crystal, symmetry, functional, result
tetragonal LiInSnSb2, "P-4m2, No. 115", WC, volume of the unit cell (5 atoms) 164.1 Å³
trigonal KMgYH6, "P3m1, No. 156", MACE-MPA-0 (machine-learned potential), volume of the unit cell 97.78 Å³; number of atoms in the cell 9; volume per atom 10.86 Å³
monoclinic InAlPSb, "Pm, No. 6", PBE, volume of the unit cell 228.4 Å³; number of formula units Z 2
triclinic BaDyFe4O7, "P1, No. 1", r²SCAN+U+rVV10, volume of the unit cell (13 atoms) 178.1 Å³; volume per atom 13.70 Å³
monoclinic In2CTe, "Cm, No. 8", MACE-MPA-0 (machine-learned potential), volume of the unit cell 201.3 Å³; number of formula units Z 2
MgTaZn2, Fm-3m, HSE12, volume of the unit cell (16 atoms) 261.8 Å³
orthorhombic Hf4AlN2, "Cmcm, No. 63", r²SCAN, volume of the unit cell 423.1 Å³; number of formula units Z 4
Mg15Rh3CuHg2, C2/m, SOGGA, volume of the unit cell (42 atoms) 817.8 Å³
trigonal Pd2CuAl3, "P-3m1, No. 164", LDA, volume of the unit cell 80.41 Å³; number of formula units Z 1
tetragonal Pd5PtAl2, "I4/mmm, No. 139", PBEsol, volume of the unit cell (16 atoms) 228.7 Å³
Lu2Zn17, R-3m, PET-OMat-S (machine-learned potential), "volume of the unit cell (hexagonal axes, 57 atoms) 904.1 Å³; volume per atom 15.86 Å³"
monoclinic ordered CdSe0.6Te0.4, "C2/m, No. 12", r²SCAN, volume of the unit cell 502.4 Å³; number of atoms in the cell 20; volume per atom 25.12 Å³
HfNb4, C2/m, HSE06, volume of the unit cell 187.2 Å³; number of atoms in the cell 10
tetragonal TaMn6RuAs2, "P4mm, No. 99", r²SCAN, volume of the unit cell (Z = 1) 146.9 Å³
LaHfNi2Ge2, P-3m1, HSE06, volume of the unit cell (6 atoms) 109.0 Å³; volume per atom 18.17 Å³
orthorhombic Na2C2O4 (sodium oxalate), "Immm, No. 71", PBE0, volume of the unit cell (16 atoms) 196.8 Å³; volume per atom 12.30 Å³
CaMgP8, P-1, r²SCAN+rVV10, volume of the unit cell (Z = 1) 212.7 Å³; volume per atom 21.27 Å³
hexagonal SbBN2, "P-6m2, No. 187", rev-vdW-DF2, volume of the unit cell (4 atoms) 48.57 Å³; volume per atom 12.14 Å³
SmRu2Si2, I4/mmm, PBEsol, volume of the unit cell (Z = 2) 168.0 Å³
rhombohedral perovskite lanthanum aluminate, -, MACE-MPA-0+D3(BJ) (machine-learned potential), "volume of the unit cell (hexagonal axes, 30 atoms) 328.3 Å³; volume per atom 10.94 Å³"
tetragonal Li2BaSnSe4, "I-42m, No. 121", r²SCAN+rVV10, volume of the unit cell (16 atoms) 428.3 Å³
hexagonal LuLaRu6Si4, "P6/mmm, No. 191", PBEsol, volume of the unit cell 191.7 Å³; number of formula units Z 1
monoclinic AgGaBr4, "C2, No. 5", PBEsol+D3(BJ), volume of the unit cell 346.8 Å³; number of atoms in the cell 12; volume per atom 28.90 Å³
YZn2Ga2, I4/mmm, N12, volume of the unit cell (Z = 2) 176.2 Å³
RuPS3, C2/m, r²SCAN+rVV10, volume of the unit cell (Z = 4) 364.8 Å³; volume per atom 18.24 Å³
rhombohedral Sc2RuAl3, "R-3m, No. 166", r²SCAN, volume of the unit cell (hexagonal axes) 308.0 Å³; number of atoms in the cell 18; volume per atom 17.11 Å³
tetragonal In3AuSb4, "I-42m, No. 121", PBEsol, volume of the unit cell (16 atoms) 529.0 Å³
monoclinic ZrGeO4 (zirconium germanate), "P21/c, No. 14", r²SCAN, volume of the unit cell (12 atoms) 131.8 Å³
cubic Li2MgGa, "F-43m, No. 216", PBEsol, volume of the unit cell (Z = 4) 270.6 Å³; volume per atom 16.91 Å³
hexagonal YbRh3B2, "P6/mmm, No. 191", r²SCAN, volume of the unit cell 76.57 Å³; number of atoms in the cell 6; volume per atom 12.76 Å³
monoclinic ZrTi3Co2Ge2, "Pm, No. 6", PBEsol, volume of the unit cell 121.0 Å³; number of atoms in the cell 8; volume per atom 15.13 Å³
orthorhombic InGa3AlSb5, "Imm2, No. 44", MACE-MPA-0 (machine-learned potential), volume of the unit cell 619.6 Å³; number of atoms in the cell 20; volume per atom 30.98 Å³